At the r²SCAN+rVV10 level, Ge2Te3 (R-3m) (temperature: 300) (remark: without scattering by electrons; metallic, and in good metals electrons carry most of the heat; the lattice part leaves out scattering by electrons, so may be too high) shows a κ_lat along the highest-conductivity axis (T = 300 K, r2SCAN+rVV10) of 2.5 W/(m·K), an isotopically pure average lattice thermal conductivity at 300 K (r2SCAN, BTE) of 1.90 W/(m·K), a κ_L along a at 300 K (BTE, r2SCAN) of 2.48 W/(m·K), a phonon thermal conductivity along b at 300 K from r²SCAN Boltzmann transport calculations of 2.48 W/(m·K) and a c-axis κ_lat at 300 K from first-principles Boltzmann transport (r²SCAN) of 0.67 W/(m·K).